Simulation summary

manganese(II) nitride [I4/mmm, #139] / OFR2 (remark: other calculations of this phase find no net moment) / magnetic moment: 6.83 μB per formula unit
BeIn2S4 (beryllium indium sulfide) [Fd-3m, #227] / DFT-PBE / total magnetic moment: 0.00 μB per formula unit
Cu2Ti5O12 [P21/c] / r²SCAN+U+rVV10 / total magnetic moment per formula unit: 0.00 μB
Au-Ni-Al compound AuNi6Al [P4/mmm, #123] / revTPSS (remark: another spin order may be lower) / total spin moment: 2.14 μB per formula unit
cubic Laves phase HfCo2 / optB88-vdW / total magnetic moment: 0.6 μB/formula unit
FePd3 [I4/mmm] / HSEsol / total magnetic moment: 4.24 μB per formula unit
Pt-Ni-Zn compound Pt2NiZn [I4/mmm, #139] / WC / magnetic moment: 1.00 μB/formula unit
Tl2Ba3I8 (thallium barium iodide) [Pnma, #62] / r²SCAN+rVV10 / total spin moment: 0.00 μB/formula unit
Zn3Cr3O8 [R-3m] / r²SCAN+U / total spin moment per formula unit: 8.00 μB
NiPd3O6 (nickel palladium oxide) [Pmc2_1, #26] / r²SCAN+U / magnetic moment: 2.0 μB/formula unit
V4Ir7Si6 (vanadium iridium silicide) [Im-3m, #229] / DFT-PBE (remark: another spin order may be lower) / net magnetic moment: 5.29 μB per formula unit
Lu-Rh-Sn compound LuRhSn [P-62m, #189] / DFT-r2SCAN / net moment per formula unit: 0.00 μB